Simulation summary

* KBrO3 (11-20) (R3m)/Al6Ge5 (10-11) (R-3c): r2SCAN+rVV10 work of interfacial separation 2.53 J m-2, shortest interfacial contact distance 1.70 Å, interface dipole -0.72 eV
* Fm-3m Au(111) on Fm-3m ThO2(111): r2SCAN+rVV10 (remark: this method failed a lab check: work of separation) work of interfacial separation 0.832 J m-2
* Cr2AlC (0001) (P63/mmc)/K2PdCl4 (001) (P4/mmm): r2SCAN+rVV10 (remark: this method failed a lab check: work of separation) work of interfacial separation 0.18 J m-2
* SrTiN2 (001) (P4/nmm)/CaS (100) (Fm-3m): r2SCAN+rVV10 work of interfacial separation 1.46 J m-2, shortest interfacial contact distance 2.61 Å, interface dipole -1.70 eV